Computed values

Q: What does r2SCAN+rVV10 give for Li3Tl3CdI8 (R-3m)?
A: The energy above hull is 38 meV/atom, the cohesive energy is 2.61 eV/atom, the density is 5.54 g/cm³ and the formation energy with spin-orbit coupling is -0.906 eV/atom.

Q: What does r2SCAN meta-GGA give for AgPtAuO4 (Imma)?
A: The field gradient Vzz (Ag) is 8.19 ×10²¹ V/m² and the field gradient's asymmetry (Ag) is 0.22.

Task: estimate the r2SCAN+rVV10 shifted to the HSE06 gap result for C8F8 (I41/a).
Answer: onset of direct absorption at 1 per μm 5.59 eV, calculated onset above band gap 0.04 eV, onset of direct absorption at 10 per μm 5.62 eV, direct absorption at 589 nm 0.00 per μm and efficiency of an ideal solar cell 0.5 μm thick by direct absorption 0.0 %

Task: estimate the r2SCAN meta-GGA result for Cu2ZnCdV2O8 (C2/m).
Answer: formation energy -1.82 eV/atom

Task: estimate the r2SCAN meta-GGA result for BaGeSi3O9 (P-6c2).
Answer: largest Pockels coefficient 1.14 pm/V, largest n3r 5.37 pm/V and largest n3r over the permittivity along the field 0.71 pm/V

Q: What does r2SCAN meta-GGA give for BaPdIn6 (P4/mmm)?
A: The colour CIELAB (L*) is 83, the colour CIELAB (a*) is 1, the colour CIELAB (b*) is -1 and the colour CIELAB (C*) is 2.

Q: What does r2SCAN meta-GGA give for ZnHfRuO6 (P-31c)?
A: The largest atomic moment is 1.13 μB, the magnetisation is 0.23 T, the size of the spin polarisation at Fermi level is 100 % and the lead of parallel spins over the best other order is 11 meV per magnetic atom.

Q: What does r2SCAN meta-GGA give for La2Pd3ZnGe4 (P-4m2)?
A: The density of states within about 0.4 eV of the Fermi level is 0.390 states/eV per atom.

Q: What does r2SCAN+U+rVV10 shifted to the HSE06 gap give for RbLiMnI4 (I-4)?
A: The onset of direct absorption at 1 per μm is 4.15 eV, the calculated onset above band gap is 0.08 eV, the onset of direct absorption at 10 per μm is 4.82 eV, the direct absorption at 589 nm is 0.00 per μm and the efficiency of an ideal solar cell 0.5 μm thick by direct absorption is 0.0 %.

Task: estimate the r2SCAN meta-GGA result for Ca3Au4Zn4 (Immm).
Answer: absorption of a small sphere in water (400 to 700 nm) 26 μm²/μm³ and absorption of a small sphere in water (700 to 1350 nm) 4.2 μm²/μm³

Task: estimate the r2SCAN shifted to the HSE06 gap result for CsNa(NO3)2 (C2/c).
Answer: refractive index at 589 nm (at 18° from c) 1.45, refractive index at 589 nm (along b) 1.60 and refractive index at 589 nm (at 43° from a) 1.66

Task: estimate the r2SCAN meta-GGA result for Ba2ZnIn (P4/mmm).
Answer: unscreened plasma energy of free electrons 3.39 eV, least unscreened plasma energy over polarisations 2.91 eV, lowest plasmon 8.57 eV, plasmonic quality −ε1/ε2 at 633 nm 0.49, sunlight absorbed by an opaque piece 37 % and daylight through a 10 nm film 37 %

Q: What does PBEsol+DMFT at 600 K give for Li2AcV2O6 (I4/mmm)?
A: The magnetic ions' share of the states at the poorer edge of the gap by DMFT, taken as 0 if there is no gap or a wide band sets it is 0.00 %.

Q: What does HSE06 hybrid DFT give for the Li_Hg defect in MgHg3Te4 (P-43m)?
A: The transition level above valence band (0/-1) is 0.03 eV and the transition level below conduction band (0/-1) is 0.74 eV.

Q: What does r2SCAN with HSE06's shift give for amorphous Ta63Si37 oxide (remark: a learned potential made the glass)?
A: The calculated Tauc gap is 4.925 eV and the refractive index at 633 nm is 1.892.

Q: What does HSE06 + spin-orbit coupling give for electron transport in GeSbS (Pnna)?
A: The Seebeck coefficient at 900 K (doping 1e+18 per cm³) is -687 μV/K, the Seebeck coefficient at 900 K (doping 1e+19 per cm³) is -489 μV/K, the Seebeck coefficient at 900 K (doping 1e+20 per cm³) is -293 μV/K and the Seebeck coefficient at 900 K (doping 1e+21 per cm³) is -111 μV/K.

Q: What does r2SCAN+rVV10 shifted to the HSE06 gap give for K2CaHgBr6 (R3)?
A: The refractive index at long wavelengths is 1.84, the electronic permittivity is 3.39, the refractive index at 589 nm is 1.91, the birefringence at long wavelengths is 0.015, the birefringence at 589 nm is 0.013 and the Abbe number is 17.

Q: What does HSE06 hybrid DFT give for B7N4P3 (I-4m2) (at 3 GPa)?
A: The calculated smallest direct gap is 1.639 eV.

Task: estimate the r2SCAN meta-GGA result for Mg3RuIr2Sn3 (P-62m).
Answer: elastic constant (C11) 223 GPa, elastic constant (C12) 126 GPa, elastic constant (C13) 78.4 GPa, elastic constant (C33) 162 GPa and elastic constant (C44) 56.1 GPa

Q: What does r2SCAN+rVV10 give for AlGePo (R-3m)?
A: The hole mass (in the ab plane) is 0.84 m_e and the hole mass (along c) is 0.090 m_e.

Q: What does DFT (PBEsol) give for HfNbCSb (P63mc)?
A: The volume is 16.2 Å³/atom.

Task: estimate the r2SCAN+rVV10 result for glassy zinc indium tungsten oxide (In/(Zn+In+W) = 0.31, W/(Zn+In+W) = 0.19) (remark: a learned potential made the glass).
Answer: harmonic heat capacity (500 K) 0.446 J/(g K) and harmonic heat capacity (600 K) 0.459 J/(g K)

Q: What does HSE06 hybrid DFT give for a chemically disordered alloy of YxLa1−xOF (x = 0.5) (P4/nmm)?
A: The calculated band gap is 6.27 eV.

Q: What does r2SCAN meta-GGA give for melt-quenched amorphous Co-B-Hf-Si (16 at.% B, 6 at.% Hf and 5 at.% Si, balance Co) (remark: a learned potential made the glass)?
A: The harmonic heat capacity (500 K) is 0.415 J/(g K) and the harmonic heat capacity (600 K) is 0.422 J/(g K).